Simulation summary

crystal, space group, functional, highest polar longitudinal frequency [cm-1]
Ag2MnF6, P-3, r²SCAN+U and HSE06, 659
MgAgP, F-43m, r2SCAN, 328
lead(II) oxide (PbO), Pnma, r²SCAN and r²SCAN+rVV10, 534
Ni5O8, C2/m, PBEsol+U, 694